First-principles data

## LaPd2Sn (Pnma)
r²SCAN results
energy above hull: 0.0 meV/atom
cohesive energy: 4.75 eV/atom
states at Fermi level: 0.31 per eV per atom
unenhanced Sommerfeld coefficient: 2.92 mJ/(mol K²)
density: 8.79 g/cm³
formation energy with spin-orbit coupling: -0.897 eV/atom

## TaNbCu₂Al₂ (Amm2)
r²SCAN results
energy above hull: 37 meV/atom
cohesive energy: 5.21 eV/atom
states at Fermi level: 0.45 per eV per atom
unenhanced Sommerfeld coefficient: 6.42 mJ/(mol K²)
density: 8.72 g/cm³
formation energy with spin-orbit coupling: -0.312 eV/atom